Simulation summary

MoPtNi2 (I4/mmm) by PBEsol => conventional cell volume (8 atoms) 101.6 Å³
CoLi3O4Rb2 (No. 72) by PBE+U => conventional cell volume 562.8 Å³, number of formula units Z 4
AsPd2SbSr2 (No. 12) by r2SCAN+rVV10 => conventional cell volume 603.9 Å³, number of formula units Z 4, volume per atom 25.16 Å³
Zn6AlGa3O12 (Pm) by PBE => conventional cell volume 251.7 Å³, number of formula units Z 1